Q: What does r²SCAN give for AlCHf₂ [R3̄m]?
A: The bare plasma frequency ωpl is 4.30 eV, the RMS Fermi velocity is 6.97 ×10⁵ m/s, the figure of merit ρ0λ is 18.7 ×10⁻¹⁶ Ω m², the plasma frequency along the direction where it is lowest is 2.34 eV, the highest plasma frequency ωp in any direction is 5.00 eV and the product of resistivity and electron mean free path along the most favourable axis is 13.9 ×10⁻¹⁶ Ω m².

Q: What does r²SCAN give for Pd₅SZn [P4/mmm]?
A: The bare plasma frequency ωpl is 2.86 eV, the RMS Fermi velocity is 3.83 ×10⁵ m/s, the figure of merit ρ0λ is 26.2 ×10⁻¹⁶ Ω m², the plasma frequency along the direction where it is lowest is 2.64 eV, the highest plasma frequency ωp in any direction is 3.27 eV and the product of resistivity and electron mean free path along the most favourable axis is 23.7 ×10⁻¹⁶ Ω m².

Task: estimate the r²SCAN result for Y4CoB14 [P4/mnc].
Answer: bare plasma frequency ωpl 2.84 eV, RMS Fermi velocity 3.57 ×10⁵ m/s, figure of merit ρ0λ 23.5 ×10⁻¹⁶ Ω m², plasma frequency along the direction where it is lowest 2.70 eV, highest plasma frequency ωp in any direction 3.09 eV and product of resistivity and electron mean free path along the most favourable axis 18.6 ×10⁻¹⁶ Ω m²

Q: What does r²SCAN give for La₄Mg₅Sc [P4/mmm]?
A: The bare plasma frequency ωpl is 2.43 eV, the RMS Fermi velocity is 3.00 ×10⁵ m/s, the figure of merit ρ0λ is 28.0 ×10⁻¹⁶ Ω m², the plasma frequency along the direction where it is lowest is 1.47 eV, the highest plasma frequency ωp in any direction is 2.79 eV and the product of resistivity and electron mean free path along the most favourable axis is 20.8 ×10⁻¹⁶ Ω m².